Calculated properties

trigonal Mo4S4Se3Te in P3m1, #156 by PET-OMAD-S+D3(BJ) (machine-learned potential) -> unit cell volume (12 atoms) 214.9 Å³, volume per atom 17.91 Å³
Pd7SnGe2 in I4/mmm by DFT-r2SCAN -> unit cell volume 324.0 Å³, number of atoms in the cell 20